Simulation summary

Crystal & Symmetry & Theory & Result \\
\hline
AuC$_2$N$_3$ & Cmcm, #63 & rev-vdW-DF2 & unit cell volume (24 atoms) 335.2 Å³ \\
GeLa$_2$SnZn$_2$ & P$\bar{6}$m2, #187 & DFT (PBEsol) & conventional cell volume 143.3 Å³; number of formula units Z 1 \\
Rb3AcPu2O9 & P-3m1 & r2SCAN meta-GGA & cell volume V (Z = 1) 257.9 Å³; volume per atom 17.19 Å³ \\
Ba$_2$CdPd$_2$ & Immm, #71 & r2SCAN meta-GGA & volume of the unit cell (10 atoms) 280.5 Å³ \\